Computed values

| Formula | Space group | Functional | Result |
|---|---|---|---|
| Al3GaPAs3 | Pmm2 | SevenNet-l3i5+D3(BJ) (machine-learned potential) | unit-cell volume (8 atoms) 176.5 Å³ |
| Cu2La | P6/mmm | DFT (PBE) | cell volume V (3 atoms) 62.44 Å³ |
| La2Au4GeBi | P-3m1 | DFT (r2SCAN) | unit cell volume 193.0 Å³; number of formula units Z 1 |
| Au4Ge4BiSb3 | P3m1 | DFT (r2SCAN) | cell volume 267.7 Å³; number of formula units Z 1 |
| ZrGeTe4 | Cmc21 | r2SCAN+D3(BJ) | cell volume V (24 atoms) 715.8 Å³ |
| Mg2SrBa3S4Br4 | Amm2 | PET-MAD-S 1.6 (machine-learned potential) | conventional cell volume 807.6 Å³; number of formula units Z 2 |
| Zn2Hf4O | C2/m | DFT (r2SCAN) | unit-cell volume (Z = 2) 235.1 Å³; volume per atom 16.79 Å³ |
| TiWS2Te2 | P-6m2 | rev-vdW-DF2 | unit-cell volume 129.4 Å³; number of formula units Z 1 |
| Ga3K3SeS2Te3 | P1 | r2SCAN+D3(BJ) | unit-cell volume (12 atoms) 334.0 Å³; volume per atom 27.83 Å³ |
| Ir3ScB2 | P-62m | DFT (r2SCAN) | conventional cell volume (6 atoms) 76.98 Å³ |
| AuPt | R-3m | EAM (force field) | unit cell volume (hexagonal axes) 95.73 Å³; number of atoms in the cell 6; volume per atom 15.95 Å³ |
| Rh2DySi2 | I4/mmm | DFT (r2SCAN) | volume of the conventional unit cell 163.4 Å³; number of formula units Z 2 |
| C8H12N2O6 | P21/c | r2SCAN+rVV10 | unit cell volume (56 atoms) 472.1 Å³ |
| rock salt tantalum carbide | Fm-3m | DFT (PBEsol) | unit cell volume (Z = 4) 87.52 Å³; volume per atom 10.94 Å³ |
| Zr2Au2AlGa | P-4m2 | MACE-MPA-0 (machine-learned potential) | conventional cell volume 126.7 Å³; number of formula units Z 1; volume per atom 21.12 Å³ |
| Mg2In2BrCl5 | I4/mmm | DFT (r2SCAN) | conventional cell volume 508.0 Å³; number of formula units Z 2 |
| Zn3YAs3 | Pnma | DFT (r2SCAN) | cell volume 567.6 Å³; number of atoms in the cell 28; volume per atom 20.27 Å³ |
| NiAs-type SnPt | P63/mmc | WC | cell volume 81.75 Å³; number of formula units Z 2; volume per atom 20.44 Å³ |
| Al2Pt5Sc | I4/mmm | DFT (r2SCAN) | volume of the unit cell (16 atoms) 240.8 Å³; volume per atom 15.05 Å³ |
| perovskite-type rubidium niobate | Amm2 | MACE-MPA-0 (machine-learned potential) | cell volume (Z = 2) 146.0 Å³ |
| RuYSi | P4/nmm | DFT (LDA) | volume of the unit cell 109.8 Å³; number of formula units Z 2; volume per atom 18.30 Å³ |
| Rh3ZrMg2 | P-3m1 | DFT (r2SCAN) | volume of the conventional unit cell (Z = 2) 188.5 Å³ |
| TaW | Cmmm | DFT (PBEsol) | volume of the unit cell 66.10 Å³; number of atoms in the cell 4 |
| RuMoV2 | Fm-3m | DFT (PBEsol) | volume of the unit cell 216.0 Å³; number of atoms in the cell 16; volume per atom 13.50 Å³ |
| Ge3B4O8Te4 | I-4 | DFT (PBE) | unit cell volume 1229 Å³; number of formula units Z 2 |
| Ga3V2Si | Fdd2 | DFT (PBEsol) | unit cell volume 758.0 Å³; number of formula units Z 8; volume per atom 15.79 Å³ |
| SnAuY2 | Amm2 | DFT (PBEsol) | unit cell volume 201.0 Å³; number of formula units Z 2 |
| B2 cobalt aluminide | Pm-3m | EAM (force field) | cell volume V 21.88 Å³; number of formula units Z 1 |
| Al2Ga3Sb5 | Imm2 | DFT (PBEsol) | cell volume 578.0 Å³; number of atoms in the cell 20 |
| EuCuBi | P63/mmc | r2SCAN+rVV10 | unit-cell volume 153.4 Å³; number of formula units Z 2 |
| MgLaNi2P2 | P-3m1 | SevenNet-l3i5 (machine-learned potential) | unit cell volume (Z = 1) 96.49 Å³; volume per atom 16.08 Å³ |
| Zr3HfN4Se2 | Cm | hybrid DFT (HSE06) | unit cell volume 302.2 Å³; number of atoms in the cell 20 |